Calculated properties

film of hexagonal Cr2AlC(0001) on orthorhombic CaNb2O6(100) / r²SCAN+rVV10 / shortest distance across 3.09 Å / interface dipole 1.28 eV
SrTh2ON2 (I4/mmm) / DFT (r2SCAN) / shear modulus 80 GPa / Young's modulus 203 GPa
Mn6OF11 (Cm) / r²SCAN+U and HSE06 / elastic constant (C11) 172 GPa / elastic constant (C12) 54.3 GPa / elastic constant (C13) 97.2 GPa / elastic constant (C22) 170 GPa / elastic constant (C23) 55.1 GPa / elastic constant (C33) 157 GPa
CaAg2IrF8 (P2/m) / DFT (r2SCAN) / mean Bader charge (Ag) 0.89 e / mean Bader charge (Ca) 1.71 e / mean Bader charge (Ir) 2.03 e / mean Bader charge (F) -0.69 e